Calculated properties

r2SCAN meta-GGA run on Mg3MnPd4 [P4/mmm] finished: electronic density of states at the Fermi level N(EF) = 0.27 per eV per atom
r2SCAN meta-GGA run on Pd2CuGa6 [P-3m1] finished: electronic density of states at the Fermi level N(EF) = 0.30 per eV per atom
r2SCAN meta-GGA run on Cu5Te2S2 [No. 12] finished: electronic density of states at the Fermi level N(EF) = 0.41 per eV per atom
r2SCAN meta-GGA run on Ba3Zn2In2 [C2/m] finished: electronic density of states at the Fermi level N(EF) = 0.54 per eV per atom